DFT results

1. AuO (gold oxide) (P4<sub>2</sub>/mmc, #131): BLYP conventional cell volume (4 atoms) 65.69 Å³
2. Fe-Co-Ni compound FeCo<sub>2</sub>Ni (P4mm, #99): PBE conventional cell volume 44.45 Å³, number of formula units Z 1, volume per atom 11.11 Å³